Computed values

[r²SCAN] CaZrZn in I4/mmm: Zr 4d orbital occupancy per atom = 3.4, DOS-weighted average of E − E_F over occupied Zr 4d states = -1.43 eV, Zn 3d orbital occupancy per atom = 9.9, DOS-weighted average of E − E_F over occupied Zn 3d states = -7.24 eV
[r²SCAN] HfCrAl intermetallic in Amm2, No. 38: E_f = -0.25 eV atom⁻¹